| Compound | Space group | Case | Functional | Result |
|---|---|---|---|---|
| LaSeF | P-6m2, No. 187 | - | r2SCAN + spin-orbit coupling | depth of the split-off band below the valence-band maximum 0.44 eV; magnitude of the valence-band spin splitting 0.00 meV; spin splitting of the conduction band 0.00 meV |
| Rb$_2$CuPo$_2$ | Ibam, No. 72 | (001) plane strained biaxially by +0.5% | r²SCAN | volume per atom 41 Å^3/atom |
| α-quartz GeO$_2$ | P3$_1$21, No. 152 | (0001) plane strained biaxially by +1.5% | LDA | minimum optical phonon frequency ω$_{min}$ at the Γ point (imaginary modes negative) 115.1 cm-1 |
| K$_3$SmTb$_2$O$_6$ | C2/m, No. 12 | - | r²SCAN | energy separation between the two highest valence bands 0.00 eV |